First-principles data

Within Boltzmann equation in PET-MAD, on a structure that the potential relaxed and DFT didn't, Cs2HgSnTe2Se2 [C2/c, monoclinic] (temperature: 300) is found to have a mean relative phonon linewidth at 300 K (BTE, machine-learning potential) of 30.76 %.